Calculated properties

TiPdSb in P-62m; DFT-r2SCAN; volume per atom 18.5 Å³/atom